Computed values

1. tetragonal Ba2GaBi5 in No. 107: r2SCAN+rVV10 first-neighbor distance r(Ga–Bi) 3.06 Å, first-neighbor distance r(Ba–Bi) 3.70 Å
2. monoclinic C32H20Cl4Cu2N2O8 in No. 12: r2SCAN+rVV10 first-neighbor distance r(H–C) 1.08 Å, first-neighbor distance r(C–O) 1.26 Å, first-neighbor distance r(N–C) 1.33 Å, shortest C–C distance 1.39 Å, first-neighbor distance r(C–Cl) 1.74 Å, first-neighbor distance r(Cu–O) 1.96 Å